Simulation summary

Q: What does r²SCAN+rVV10 give for tetragonal As1 Mg1 Na1 [P4/nmm]?
A: The cell volume is 135.7 Å³ and the number of atoms in the cell is 6.

Task: estimate the r²SCAN result for tetragonal Ge1 Nb9 Ni4 [I4/mcm].
Answer: unit cell volume 869.7 Å³ and number of atoms in the cell 56

Q: What does PET-OMat-S (machine-learned potential) give for monoclinic Ge3 Pt6 Si1 [C2/m]?
A: The volume of the conventional unit cell is 324.1 Å³ and the number of formula units Z is 2.

Task: estimate the vdW-DF2 result for trigonal As2 Cd1 Cu1 La1 [P3m1].
Answer: cell volume V 132.4 Å³ and number of atoms in the cell 5

Q: What does r²SCAN give for cubic ordered Sr₀.₇₅Ca₀.₂₅F₂ [Pm-3m]?
A: The unit cell volume is 185.7 Å³ and the number of atoms in the cell is 12.

Q: What does r²SCAN+rVV10 give for rhombohedral Br2 Pb1 [R-3m]?
A: The unit-cell volume (hexagonal axes, Z = 6) is 634.7 Å³.

Task: estimate the r²SCAN result for tetragonal ordered Hf₀.₅Ti₀.₅O₂ [I-4m2].
Answer: unit cell volume 152.4 Å³, number of atoms in the cell 12 and volume per atom 12.70 Å³

Task: estimate the GGA-PBEsol result for monoclinic Al2 Li2 Se1 Te3 [C2].
Answer: unit cell volume 445.2 Å³, number of formula units Z 2 and volume per atom 27.82 Å³

Task: estimate the r²SCAN result for Ti2CN [I41/amd].
Answer: unit cell volume (Z = 4) 156.6 Å³

Q: What does r²SCAN give for tetragonal Fe2 Si2 U1 [I4/mmm]?
A: The unit cell volume is 156.2 Å³ and the number of atoms in the cell is 10.

Q: What does r²SCAN give for hexagonal La1 Pt1 Sn1 [P-62m]?
A: The cell volume V (9 atoms) is 215.3 Å³.

Q: What does GGA-PBEsol give for orthorhombic ordered Zn₀.₅Cd₀.₅S₀.₅Se₀.₅ [Pmc2₁]?
A: The conventional cell volume is 187.3 Å³ and the number of atoms in the cell is 8.